We ran PET-OMAD-S (machine-learned potential) on InSn3 (I4/mmm) and found that its cell volume V is 208.6 Å³ and its number of formula units Z is 2.
When Ni3Ir (I4/mmm) is calculated with r2SCAN meta-GGA, the cell volume V is 92.80 Å³, the number of formula units Z is 2 and the volume per atom is 11.60 Å³.
We ran rev-vdW-DF2 on WCl6 (P-31m) and found that its cell volume V is 175.7 Å³ and its number of atoms in the cell is 7.
We ran GGA-PBEsol on Cd6MgSe3Te4 (R3m) and found that its cell volume V (hexagonal axes, Z = 3) is 1315 Å³ and its volume per atom is 31.31 Å³.
We ran HISS on InAl3AsBi3 (Amm2) and found that its cell volume V is 486.4 Å³ and its number of atoms in the cell is 16.
We ran GGA-PBE on In2GaAs3 (F222) and found that its cell volume V is 663.0 Å³, its number of atoms in the cell is 24 and its volume per atom is 27.62 Å³.
When CaSb2S4 (R-3m) is calculated with PBEsol+D3, the cell volume V (hexagonal axes) is 485.6 Å³, the number of formula units Z is 3 and the volume per atom is 23.12 Å³.
When AlN (Fm-3m) is calculated with GGA-PBE, the cell volume V is 67.29 Å³, the number of formula units Z is 4 and the volume per atom is 8.411 Å³.
We ran GGA-PBEsol on As3PNb4O16 (P1) and found that its cell volume V is 312.7 Å³ and its number of atoms in the cell is 24.
We ran vdW-DF3-opt2 on Pt2Si (I4/mmm) and found that its cell volume V (Z = 2) is 93.54 Å³.
When Sc2PdRh (P4/mmm) is calculated with r2SCAN meta-GGA, the cell volume V (4 atoms) is 68.82 Å³ and the volume per atom is 17.21 Å³.
We ran GGA-PBEsol on ZnHOF (Cm) and found that its cell volume V (8 atoms) is 80.00 Å³ and its volume per atom is 10.00 Å³.
We ran r2SCAN meta-GGA on Ti2RhIr (Cmcm) and found that its cell volume V (Z = 4) is 244.0 Å³.
When PNS (I212121) is calculated with DFT-LDA, the cell volume V (12 atoms) is 196.5 Å³.
When B2 AuZn is calculated with MACE-MPA-0 (machine-learned potential), the cell volume V is 32.31 Å³ and the number of formula units Z is 1.
When YNi3Sn2 (P-62m) is calculated with r2SCAN meta-GGA, the cell volume V (18 atoms) is 311.0 Å³.